Crystal & Symmetry & Functional & Result \\
\hline
Ca6PdAu5 & Cmmm, no. 65 & r2SCAN meta-GGA & 44 component of the elastic stiffness tensor in Voigt notation 25.2 GPa; 55 component of the elastic stiffness tensor in Voigt notation 25.5 GPa; 66 component of the elastic stiffness tensor in Voigt notation 20.2 GPa \\
Sc4Cu2AuGa & R-3m, no. 166 & r2SCAN meta-GGA & 11 component of the elastic stiffness tensor in Voigt notation 168 GPa; 12 component of the elastic stiffness tensor in Voigt notation 70.1 GPa; 13 component of the elastic stiffness tensor in Voigt notation 58.7 GPa; 33 component of the elastic stiffness tensor in Voigt notation 180 GPa; 44 component of the elastic stiffness tensor in Voigt notation 40.1 GPa; 14 component of the elastic stiffness tensor in Voigt notation -19.1 GPa \\
Li2ZnSiO4 & Pmn21 & r2SCAN meta-GGA & 11 component of the elastic stiffness tensor in Voigt notation 230 GPa; 12 component of the elastic stiffness tensor in Voigt notation 74.0 GPa; 13 component of the elastic stiffness tensor in Voigt notation 62.9 GPa; 22 component of the elastic stiffness tensor in Voigt notation 155 GPa; 23 component of the elastic stiffness tensor in Voigt notation 51.2 GPa; 33 component of the elastic stiffness tensor in Voigt notation 183 GPa \\
Sr5Ca3Te8 & R-3m & r2SCAN+rVV10 & 11 component of the elastic stiffness tensor in Voigt notation 69.0 GPa; 12 component of the elastic stiffness tensor in Voigt notation 19.4 GPa; 13 component of the elastic stiffness tensor in Voigt notation 26.6 GPa; 33 component of the elastic stiffness tensor in Voigt notation 62.2 GPa; 44 component of the elastic stiffness tensor in Voigt notation 32.3 GPa; 14 component of the elastic stiffness tensor in Voigt notation -10.3 GPa \\
Ca2Ag3Zn & Cm, no. 8 & r2SCAN meta-GGA & 46 component of the elastic stiffness tensor in Voigt notation 4.9 GPa \\
BaMgGaAl2 & Imm2, no. 44 & r2SCAN meta-GGA & 11 component of the elastic stiffness tensor in Voigt notation 85.8 GPa; 12 component of the elastic stiffness tensor in Voigt notation 27.3 GPa; 13 component of the elastic stiffness tensor in Voigt notation 28.7 GPa; 22 component of the elastic stiffness tensor in Voigt notation 93.5 GPa; 23 component of the elastic stiffness tensor in Voigt notation 32.0 GPa; 33 component of the elastic stiffness tensor in Voigt notation 85.3 GPa \\
AgIr4Te8 & F-43m, no. 216 & r2SCAN+rVV10 & 11 component of the elastic stiffness tensor in Voigt notation 80.5 GPa; 12 component of the elastic stiffness tensor in Voigt notation 47.7 GPa; 44 component of the elastic stiffness tensor in Voigt notation 13.7 GPa \\
Co6RhPt & P-6m2, no. 187 & r2SCAN meta-GGA & 11 component of the elastic stiffness tensor in Voigt notation 330 GPa; 12 component of the elastic stiffness tensor in Voigt notation 200 GPa; 13 component of the elastic stiffness tensor in Voigt notation 146 GPa; 33 component of the elastic stiffness tensor in Voigt notation 418 GPa; 44 component of the elastic stiffness tensor in Voigt notation 83.3 GPa \\
Y4Se3 & R-3m & r2SCAN+rVV10 & 11 component of the elastic stiffness tensor in Voigt notation 117 GPa; 12 component of the elastic stiffness tensor in Voigt notation 45.9 GPa; 13 component of the elastic stiffness tensor in Voigt notation 54.1 GPa; 33 component of the elastic stiffness tensor in Voigt notation 114 GPa; 44 component of the elastic stiffness tensor in Voigt notation 41.0 GPa; 14 component of the elastic stiffness tensor in Voigt notation -6.1 GPa \\
D022 VNi3 & I4/mmm, no. 139 & r2SCAN meta-GGA & 11 component of the elastic stiffness tensor in Voigt notation 324 GPa; 12 component of the elastic stiffness tensor in Voigt notation 213 GPa; 13 component of the elastic stiffness tensor in Voigt notation 187 GPa; 33 component of the elastic stiffness tensor in Voigt notation 349 GPa; 44 component of the elastic stiffness tensor in Voigt notation 151 GPa; 66 component of the elastic stiffness tensor in Voigt notation 161 GPa \\
RbHg3Br7 & C2/m & r2SCAN+rVV10 & 44 component of the elastic stiffness tensor in Voigt notation 6.1 GPa; 55 component of the elastic stiffness tensor in Voigt notation 10.3 GPa; 66 component of the elastic stiffness tensor in Voigt notation 7.6 GPa; 15 component of the elastic stiffness tensor in Voigt notation -2.4 GPa; 25 component of the elastic stiffness tensor in Voigt notation 1.4 GPa; 35 component of the elastic stiffness tensor in Voigt notation -4.6 GPa \\
Sr3Sc4O9 & R3 & r2SCAN meta-GGA & 15 component of the elastic stiffness tensor in Voigt notation -0.1 GPa \\